[r2SCAN] hexagonal O9Sn3W2 (space group P63/m), (10-10) surface plane: surface energy = 0.34 J/m^2
[r2SCAN] tetragonal SZn (space group P42/mnm), (100) surface plane: surface energy = 0.35 J/m^2
[r²SCAN+rVV10] rhombohedral SbTe2Tl (space group R-3m), (0001) surface plane, terminated by a half-occupied layer of Tl, with Te beneath: surface energy = 0.33 J/m^2
[r2SCAN] hexagonal AuCaP (space group P63/mmc), (10-10) surface plane, terminated by a half-occupied layer of Ca, with AuP beneath: surface energy = 1.18 J/m^2
[r2SCAN] monoclinic B6Co6CrMn4V (space group Pm), (301) surface plane: surface energy = 3.03 J/m^2
[MACE-MPA-0 (machine-learned potential)] tetragonal CuNi4Pt5 (space group P4/mmm), (110) surface plane, film thickness 7.6 Å: surface energy = 1.91 J/m^2
[r2SCAN] beta-Ga2Se3, (010) surface plane, Se-terminated, with GaSe beneath: surface energy = 0.38 J/m^2
[r²SCAN+U] monoclinic NiO6Pr2Ti (space group P21/c), (010) surface plane: surface energy = 1.37 J/m^2
[r2SCAN] Hf3O (space group R-3c), (20-25) surface: surface energy = 2.30 J/m^2
[MACE-MPA-0 (machine-learned potential)] tetragonal Ca2In2NSr2 (space group I41/amd), (110) surface plane, film thickness 7.3 Å: surface energy = 0.62 J/m^2
[r2SCAN] orthorhombic AuSTl (space group Pmma), (010) surface plane: surface energy = 0.19 J/m^2
[r2SCAN] Ti2ZnAl (space group P4/mmm), (001) surface: surface energy = 2.00 J/m^2
[r2SCAN] tetragonal AlFe (space group P4/mmm), (210) surface plane: surface energy = 2.06 J/m^2
[r²SCAN+rVV10] tetragonal Ba2O (space group P4/nmm), (100) surface plane, Ba2O-terminated, with Ba2O beneath: surface energy = 0.36 J/m^2
[r²SCAN+U] FeSb3(PO4)6 (space group R3), (0001) surface (remark: may be polar): surface energy = 1.32 J/m^2
[r2SCAN] orthorhombic CoFe3Mn (space group Imm2), (100) surface plane, film thickness 3.6 Å (remark: doubtful: it includes the strain energy of another functional's geometry): surface energy = 1.78 J/m^2
[r2SCAN] monoclinic O8Te3Zn2 (space group C2/c), (111) surface plane: surface energy = 0.37 J/m^2
[r2SCAN] cubic AsNi7 (space group Fm-3m), (331) surface plane: surface energy = 2.01 J/m^2
[r²SCAN+rVV10] As2Te2S (space group C2/m), (100) surface: surface energy = 0.19 J/m^2
[r²SCAN+rVV10] Sc2Ta2W3Re2 (space group P-3m1), (01-11) surface: surface energy = 3.13 J/m^2
[r2SCAN] orthorhombic CuSc (space group Cmcm), (010) surface plane: surface energy = 1.24 J/m^2
[r2SCAN] orthorhombic AlNZr3 (space group Cmcm), (010) surface plane, terminated by a half-occupied layer of Al, with 2 Zr beneath: surface energy = 2.13 J/m^2
[LDA] hexagonal NbSi2, (10-10) surface plane: surface energy = 2.53 J/m^2
[r2SCAN] ZrTi2Ni (space group Cmcm), (131) surface, no spin: surface energy = 2.23 J/m^2